At the r2SCAN meta-GGA level, TlCuHfS3 [Cmcm] shows an average volume per atom of 21.5 A^3/atom.

According to r2SCAN meta-GGA, CeZnGeO [P4/nmm] has a plasma energy of 1.19 eV, a root mean square (RMS) electron velocity on the Fermi surface of 1.64 ×10⁵ m/s, a λ × ρ_0 of 101 ×10⁻¹⁶ Ω m², a minimum plasma frequency of 0.38 eV, a plasma frequency along the direction where it is highest of 1.44 eV and a resistivity scaling figure of merit ρλ for the best axis of 72.6 ×10⁻¹⁶ Ω m².

According to r2SCAN meta-GGA, MgIr4Zn2Ge [P4/mmm] (remark: metallic, and in good metals electrons carry most of the heat) has a B/G of 2.07, a longitudinal wave speed c_L of 4.89 km s⁻¹, a transverse wave speed c_T of 2.65 km s⁻¹, a Debye sound velocity v_D of 2.96 km s⁻¹, a Debye temperature of 367 K and a theoretical minimum κ_L of 0.98 W/m-K.

According to r2SCAN+U+rVV10, cuprous oxide [C2/m] has a bulk modulus of 94 GPa. In experiments on Cu2O (Pn-3m), the bulk modulus is 105 GPa.

At the r2SCAN meta-GGA level, Ca2Mn2Rh2AsP3 [C2] shows an average distance from P to its 5 nearest neighbors of 2.368 Å and an average distance from As to its 5 nearest neighbors of 2.450 Å.

At the r2SCAN meta-GGA level, K3NaBe2F8 [P-3m1] shows a magnetic moment per atom of 0.00 μB/atom.

According to r2SCAN meta-GGA, CoPtBe2 [Fm-3m] has an enthalpy of formation of -0.56 eV per atom.

At the r2SCAN with spin–orbit coupling level, conduction electrons in La2SnO5 [Pbam] shows a (PF/τ)_max (300 K, abs(S) ≥ 100 μV/K) of 2.7 ×10¹⁰ W/(m K² s), a (PF/τ)_max (600 K, abs(S) ≥ 100 μV/K) of 8.8 ×10¹⁰ W/(m K² s) and a (PF/τ)_max (900 K, abs(S) ≥ 100 μV/K) of 22 ×10¹⁰ W/(m K² s).